formula; space group; case; functional; remark; result; expt.
KAgCuBr5; C2/c; -; r2SCAN+rVV10; -; "closest Cu–Br contact distance 2.36 Å; closest Ag–Br contact distance 2.58 Å; closest K–Br contact distance 3.31 Å"; -
tetragonal Ag5Cu; P4/mmm, No. 123; -; EAM (force field); without LO-TO splitting; maximum zone-center phonon frequency (no LO-TO splitting) 192 cm^-1; -
orthorhombic ordered HfAl2.5Ga0.5; C222, No. 21; -; HSE06 hybrid DFT; doubtful: it includes the strain energy of another functional's geometry; enthalpy of formation -0.44 eV per atom; -
triclinic BaCaLaBiO6; P-1, No. 2; -; r2SCAN meta-GGA; -; "C44 39.8 GPa; C55 42.5 GPa; C66 61.7 GPa; C14 9.7 GPa; C15 -5.9 GPa; C16 16.3 GPa"; -
cubic FeCoIrGa; F-43m, No. 216; -; r2SCAN with spin–orbit coupling; -; spin-only saturation magnetization μ₀M_s 1.14 T; -
tetragonal RbRh2BiSb; I4mm, No. 107; -; r2SCAN+rVV10; -; "closest Rh–Sb contact distance 2.57 Å; closest Rh–Bi contact distance 2.66 Å; closest Rb–Sb contact distance 3.65 Å"; -
C12H14N4NiO6; P-1; -; r2SCAN+rVV10; -; "energy above the convex hull 168 meV/atom; atomization energy per atom 4.92 eV per atom; calculated density 1.82 g/cm³"; -
cubic ThRu4As12; Im-3, No. 204; -; r2SCAN meta-GGA; -; "avg. Bader charge (Th) 1.98 e; avg. Bader charge (Ru) -0.07 e; avg. Bader charge (As) -0.14 e"; -
rhombohedral Eu2BN2Cl; R-3m, No. 166; -; r2SCAN meta-GGA; -; "Eu 5d PDOS per atom integrated over occupied states 0.9; occupied Eu 5d band centre relative to E_F -5.40 eV; Eu 4f PDOS per atom integrated over occupied states 6.9; occupied Eu 4f band centre relative to E_F -0.29 eV; B 2p PDOS per atom integrated over occupied states 1.4; occupied B 2p band centre relative to E_F -5.54 eV"; -
orthorhombic hafnia; P21212, No. 18; -; r2SCAN meta-GGA; -; "avg. Bader charge (Hf) 2.73 e; avg. Bader charge (O) -1.36 e"; -
WPd4Ag; Pmmm; -; r2SCAN meta-GGA; -; "rigidity modulus 74.5 GPa; E 198 GPa; Poisson's ratio 0.33; calculated density 13 g/cm³; B 190 GPa; universal elastic anisotropy (A_U) 0.88"; -
tetragonal ordered Cd0.5Zn0.5O; P-4m2, No. 115; -; r2SCAN with spin–orbit coupling; The undoped crystal's own electrons and holes change the coefficient by 10 μV/K or more up to 10¹⁹ per cm³ at 600 K and up to 10²⁰ at 900 K, and the second set's often at heavier doping and lower temperature too. Those values, of which some even have their sign reversed, hang on the gap, and on giving electrons and holes the same relaxation time. r2SCAN usually makes a gap too narrow. HSE06 gives these bands a gap of 1.44 eV; "ratio of electrical conductivity to relaxation time at 300 K without doping 0.0021 ×10¹⁸ per Ω m s; ratio of electrical conductivity to relaxation time at 600 K without doping 0.19 ×10¹⁸ per Ω m s; ratio of electrical conductivity to relaxation time at 900 K without doping 1.0 ×10¹⁸ per Ω m s"; -
rhombohedral silver hexafluoroantimonate(V); R-3, No. 148; -; r2SCAN meta-GGA; -; "ab-plane hole mass 20 m0; m_h* (∥ c) 6.6 m0"; -
rhombohedral GeTe(11-20)/CaMg2As2(10-11) interface; -; -; r2SCAN+rVV10 with HSE06 band edges; -; CBM of GeTe relative to CaMg2As2 -1.23 eV; -
B2 VRu; Pm-3m; Cr substituting for V, 12.5% Cr; PBEsol+DMFT; -; "largest screened d-shell local moment in the paramagnetic phase 2.950 μB; largest instantaneous d-shell moment m_inst 3.343 μB"; -
triclinic CaAl2SiS6; P1, No. 1; -; r2SCAN meta-GGA; -; enthalpy of formation -1.29 eV per atom; -
triclinic copper(II) sulfate; P-1, No. 2; -; r2SCAN meta-GGA; -; "energy above the convex hull 18 meV/atom; atomization energy per atom 4.24 eV per atom; calculated density 3.54 g/cm³"; "CuSO4 (Pnma): cohesive energy = 2385.2 kJ/mol (standard enthalpy of atomisation at 298 K); CuSO4 (chalcocyanite, Pnma): density = 3.902 g/cm³ (synthetic, from X-ray cell)"
MoN2; P-6m2; -; r2SCAN meta-GGA; signs depend on the cell's orientation; piezoelectric constant e22 -0.91 C m⁻²; -
BaZn3(CO3)4; R32; -; HSE06 hybrid DFT; -; "calculated direct band gap 6.06 eV; bandgap calculated with spin–orbit coupling (SOC) 5.90 eV"; -
orthorhombic Ba2CaS3; Immm, No. 71; -; r2SCAN+rVV10; -; "energy above the convex hull 62 meV/atom; atomization energy per atom 5.05 eV per atom; calculated density 3.87 g/cm³"; -
VCrB2; Amm2; 1 + 1 superlattice; r2SCAN meta-GGA; -; V–neighbour distance averaged over the 7 closest atoms 2.217 Å; -
CuInSe2(101)/CdSnP2(101) interface, coincidence cell 2; -; -; r2SCAN+rVV10; this method missed its lab check; "VBM of CuInSe2 relative to CdSnP2 0.00 eV; CBM of CuInSe2 relative to CdSnP2 -0.82 eV"; -
calciotantite (CaTa4O11); -; -; r2SCAN meta-GGA; -; "average linear thermal expansion coefficient at 300 K 4.4 ppm/K; average linear thermal expansion coefficient between 300 and 1000 K 5.5 ppm/K; full-QHA average linear expansion coefficient α at 300 K 4.6 ppm/K; average Gruneisen parameter at 300 K 1.02; (∂P/∂T)_V at 300 K 2.5 MPa/K; zero-point volume expansion 0.54 % of volume"; -
trigonal CsLiSnBr6; P312, No. 149; -; HSE06 hybrid DFT; -; enthalpy of formation -1.28 eV per atom; -